Compound & Symmetry & Method & Remark & Result \\
\hline
RbNaTiO$_{3}$ & C2/c, #15 & HSE06 & - & calculated band gap 5.38 eV \\
BaTe$_{2}$(112)/GaAs(110) heterointerface & - & r2SCAN+rVV10 with HSE06 band edges & - & valence band offset (BaTe$_{2}$ relative to GaAs) 0.312 eV; conduction band offset (BaTe$_{2}$ relative to GaAs) 0.0860 eV \\
Hf$_{3}$Ni$_{2}$RhAl$_{3}$ & P$\bar{6}$2m, #189 & r2SCAN & - & mean atoms-in-molecules (AIM) charge on Hf 1.55 e; mean atoms-in-molecules (AIM) charge on Ni -2.42 e; mean atoms-in-molecules (AIM) charge on Rh -3.50 e; mean atoms-in-molecules (AIM) charge on Al 1.23 e \\
CoAsS & Pmn21 & r2SCAN & without LO-TO splitting & highest-frequency Γ mode without LO–TO splitting 390 cm-1 \\